DFT results

[SCAN+rVV10] YAuSn (space group P6_3mc, hexagonal): formation enthalpy = -1.11 eV atom⁻¹
[r²SCAN+U] MnScThO5 (space group Pc): formation enthalpy = -3.41 eV atom⁻¹
[r2SCAN] Hf3Rh2Co (space group P4/mmm, tetragonal) (remark: doubtful: it includes the strain energy of another functional's geometry): formation enthalpy = -0.67 eV atom⁻¹
[r²SCAN+rVV10] C17H18N2OS (space group P-1): formation enthalpy = -0.11 eV atom⁻¹
[HSE06] BaSrPd2Zn2 (space group P-3m1, trigonal): formation enthalpy = -0.61 eV atom⁻¹
[r²SCAN+U] CoMnAlO4 (space group P4_122, tetragonal): formation enthalpy = -2.32 eV atom⁻¹
[r2SCAN] Rb6PaO6 (space group R-3, rhombohedral): formation enthalpy = -2.02 eV atom⁻¹
[r²SCAN+rVV10] Cs2MgSe2 (space group Ibam): formation enthalpy = -1.50 eV atom⁻¹
[r2SCAN] Zr2FeRh (space group P4/mmm, tetragonal): formation enthalpy = -0.45 eV atom⁻¹
[r2SCAN] RbAlTi3O8 (space group Cm, monoclinic): formation enthalpy = -3.19 eV atom⁻¹
[PBEsol] SrMgAsBr (space group P4/nmm, tetragonal): formation enthalpy = -1.30 eV atom⁻¹
[LAK] MgZrIrIn (space group F-43m, cubic): formation enthalpy = -0.60 eV atom⁻¹
[r2SCAN] Ni8Pt6Cu (space group P-1, triclinic): formation enthalpy = -0.09 eV atom⁻¹
[r2SCAN] ZnInSn (space group F-43m): formation enthalpy = 0.08 eV atom⁻¹
[PBEsol] Sc2AuCuGe2 (space group P3m1, trigonal): formation enthalpy = -0.74 eV atom⁻¹
[rev-vdW-DF2] K3CdB5O10 (space group P2_1/c, monoclinic): formation enthalpy = -2.34 eV atom⁻¹